Computed values

1. PbFe$_{2}$Cl$_{8}$ (C2/m): r²SCAN+U+rVV10 shifted to the HSE06 gap direct absorption edge (α = 1 μm⁻¹) 3.32 eV, computed onset–gap separation (E$_{onset}$ − E$_{gap}$) 0.02 eV, direct absorption edge (α = 10 μm⁻¹) 3.41 eV, direct-transition absorption coefficient α(589 nm) 0.00 per μm, maximum theoretical PV efficiency for a 0.5-micrometer-thick absorber (direct absorption only) 2.2 %
2. Rb$_{2}$NiO$_{2}$ (I4/mmm): r²SCAN+U shifted to the HSE06 gap direct absorption edge (α = 1 μm⁻¹) 4.52 eV, computed onset–gap separation (E$_{onset}$ − E$_{gap}$) 0.41 eV, direct absorption edge (α = 10 μm⁻¹) 4.93 eV, direct-transition absorption coefficient α(589 nm) 0.00 per μm, maximum theoretical PV efficiency for a 0.5-micrometer-thick absorber (direct absorption only) 0.0 %
3. CsGaHP$_{3}$O$_{10}$ (P2/c): r²SCAN shifted to the HSE06 gap direct absorption edge (α = 1 μm⁻¹) 7.87 eV, computed onset–gap separation (E$_{onset}$ − E$_{gap}$) 0.86 eV, direct absorption edge (α = 10 μm⁻¹) 8.73 eV, direct-transition absorption coefficient α(589 nm) 0.00 per μm, maximum theoretical PV efficiency for a 0.5-micrometer-thick absorber (direct absorption only) 0.0 %
4. SrCaSn$_{2}$Br$_{8}$ (P2/m): r²SCAN+rVV10 shifted to the HSE06 gap direct absorption edge (α = 1 μm⁻¹) 3.71 eV, computed onset–gap separation (E$_{onset}$ − E$_{gap}$) 0.46 eV, direct absorption edge (α = 10 μm⁻¹) 4.04 eV, direct-transition absorption coefficient α(589 nm) 0.00 per μm, maximum theoretical PV efficiency for a 0.5-micrometer-thick absorber (direct absorption only) 0.5 %
5. CsLi$_{2}$BaBr$_{5}$ (P4/mmm): r²SCAN+rVV10 shifted to the HSE06 gap direct absorption edge (α = 1 μm⁻¹) 5.74 eV, computed onset–gap separation (E$_{onset}$ − E$_{gap}$) 0.31 eV, direct absorption edge (α = 10 μm⁻¹) 6.34 eV, direct-transition absorption coefficient α(589 nm) 0.00 per μm, maximum theoretical PV efficiency for a 0.5-micrometer-thick absorber (direct absorption only) 0.0 %
6. alpha-lithium amidoborane (LiBNH$_{5}$): r²SCAN+rVV10 shifted to the HSE06 gap direct absorption edge (α = 1 μm⁻¹) 6.56 eV, computed onset–gap separation (E$_{onset}$ − E$_{gap}$) 0.90 eV, direct absorption edge (α = 10 μm⁻¹) 7.22 eV, direct-transition absorption coefficient α(589 nm) 0.00 per μm, maximum theoretical PV efficiency for a 0.5-micrometer-thick absorber (direct absorption only) 0.0 %
7. KBa$_{3}$NbO$_{6}$ (R$\bar{3}$c): r²SCAN shifted to the HSE06 gap direct absorption edge (α = 1 μm⁻¹) 4.87 eV, computed onset–gap separation (E$_{onset}$ − E$_{gap}$) 0.11 eV, direct absorption edge (α = 10 μm⁻¹) 5.03 eV, direct-transition absorption coefficient α(589 nm) 0.00 per μm, maximum theoretical PV efficiency for a 0.5-micrometer-thick absorber (direct absorption only) 0.0 %
8. ZnMnS2 (R3m): r²SCAN shifted to the HSE06 gap direct absorption edge (α = 1 μm⁻¹) 3.36 eV, computed onset–gap separation (E$_{onset}$ − E$_{gap}$) 0.25 eV, direct absorption edge (α = 10 μm⁻¹) 3.78 eV, direct-transition absorption coefficient α(589 nm) 0.00 per μm, maximum theoretical PV efficiency for a 0.5-micrometer-thick absorber (direct absorption only) 2.1 %